DFT results

formula & space group & method & cell volume V (hexagonal axes, 15 atoms) [Å³] & volume per atom [Å³] \\
\hline
Hf4Mo & R-3m & PET-OMAD-S (machine-learned potential) & 300.2 & 20.01 \\